scandium substituted for gallium or indium at the interface between In<sub>0.25</sub>Ga<sub>0.75</sub>N and the GaN(0001) substrate, incorporated dose: 2.85x10^14 at/cm2
functional: r²SCAN
remark: a nearly equal site gives another shift
interface segregation energy with respect to a bulk-like site in GaN: -0.11 eV
interface segregation energy with respect to a bulk-like site in In<sub>0.25</sub>Ga<sub>0.75</sub>N: -0.03 eV
partitioning energy (bulk In<sub>0.25</sub>Ga<sub>0.75</sub>N minus bulk GaN): -0.08 eV
change in band lineup (In<sub>0.25</sub>Ga<sub>0.75</sub>N minus GaN): 0.13 eV

germanium substituted for aluminum or gallium at the interface between Al<sub>0.25</sub>Ga<sub>0.75</sub>N and the GaN(0001) substrate, incorporated dose: 2.85x10^14 at/cm2
functional: HSE
interface segregation energy with respect to a bulk-like site in GaN: 0.04 eV
interface segregation energy with respect to a bulk-like site in Al<sub>0.25</sub>Ga<sub>0.75</sub>N: -0.03 eV
partitioning energy (bulk Al<sub>0.25</sub>Ga<sub>0.75</sub>N minus bulk GaN): 0.07 eV

Te incorporated on Ge or Si sites at the boundary between the Si<sub>0.5</sub>Ge<sub>0.5</sub> layer and the underlying Si(111), incorporated dose: 0.65x10^14 at/cm2
functional: r²SCAN
remark: the alloy is an ordered stand-in
segregation energy relative to bulk silicon: 0.03 eV
interface segregation energy with respect to a bulk-like site in Si<sub>0.5</sub>Ge<sub>0.5</sub>: -0.02 eV

Mo in place of Ni at the interface of NiSi0.5Ge0.5(010) on Si0.5Ge0.5(001), 1.62×10¹⁴ per cm²
functional: r²SCAN
remark: an idealized interface; this method failed its lab check
interface segregation energy with respect to a bulk-like site in NiSi<sub>0.5</sub>Ge<sub>0.5</sub>: -0.31 eV
electron barrier change due to interface doping, Φ<sub>Bn</sub>(doped) − Φ<sub>Bn</sub>(clean): 0.01 eV

P in place of As at the interface of AlAs on GaAs(001), 1.56×10¹⁴ per cm²
functional: HSE
interface segregation energy with respect to a bulk-like site in GaAs: -0.11 eV
interface segregation energy with respect to a bulk-like site in AlAs: 0.00 eV
partitioning energy (bulk AlAs minus bulk GaAs): -0.11 eV
change in band lineup (AlAs minus GaAs): 0.00 eV